DFT results

| Compound | Symmetry | Functional | E_hull [meV/atom] | ρ_calc [g/cc] |
|---|---|---|---|---|
| Br6 K2 Na1 V1 | Fm-3m, no. 225 | r²SCAN+U+rVV10 | 36 | 3.47 |